1. CuPt-ordered InAlP2 [R3m]: SevenNet-0 (machine-learned potential) cell volume (hexagonal axes) 282.2 Å³, number of atoms in the cell 12
2. Al3 Ni1 W2 [R-3m]: MS-B86bl cell volume (hexagonal axes) 246.3 Å³, number of atoms in the cell 18
3. Mo1 N4 Nb2 Ti1 [P2/m]: PBEsol cell volume 81.12 Å³, number of formula units Z 1, volume per atom 10.14 Å³
4. Pd1 Sb4 [Ccce]: r²SCAN cell volume (Z = 4) 505.9 Å³
5. ZnSnF6 [R-3]: r²SCAN cell volume (hexagonal axes, 24 atoms) 315.1 Å³
6. As1 Cr1 O6 Sr2 [Fm-3m]: PBE+U cell volume 468.8 Å³, number of formula units Z 4
7. Y6AgIn2 [P42/mnm]: r²SCAN cell volume 508.7 Å³, number of atoms in the cell 18
8. B1 Mg1 Sc1 [P-3m1]: r²SCAN cell volume 100.1 Å³, number of formula units Z 2
9. Al1 As3 Ga1 In2 P1 [Cm]: PBEsol cell volume (16 atoms) 394.0 Å³, volume per atom 24.62 Å³
10. Ge1 Sb1 Te3 [R-3]: HSE06 cell volume (hexagonal axes) 1050 Å³, number of atoms in the cell 30
11. Ga1 In1 O6 Y2 [P-6m2]: PBEsol cell volume 131.6 Å³, number of formula units Z 1
12. AlAg2 [I4/mmm]: MS-PBEl cell volume (6 atoms) 97.47 Å³